First-principles data

HSEsol+SOC run on CaZn2AlSi, film, in (100) orientation,, thickness ≈ 12 Å, indexed as {100} in the underlying tetragonal cell, Sr substituted for the outermost Ca finished: near-Fermi-level density of states (DOS, window half-width ≈ 0.2 eV) = 0.293 states/eV per atom
r2SCAN run on Nb6CrRu5 in No. 65 finished: optical dielectric constant (real part, 633 nm) = 9.5, imaginary part of the dielectric constant at a wavelength of 633 nm = 32